Calculated properties

formula, symmetry, case, method, result
rhombohedral Co3InSnS2, No. 166, substitutional O on the S site (O_S), r²SCAN with HSE06 band edges, zero-phonon line (ZPL) for electron capture at q = +1 0.43 eV; E_rel (e⁻ capture at q = +1) 0.19 eV; avg. phonon energy (e⁻ capture at q = +1) 26 meV; lower bound on the Huang–Rhys factor S for electron capture in charge state +1 7.5; classical ΔEb for nonradiative electron capture at charge +1 0.07 eV
Sc3Pt3Zn, Cmcm, -, r²SCAN, color coordinate L* 77; a* 2; color parameter b* 11; C* (CIELAB color) 11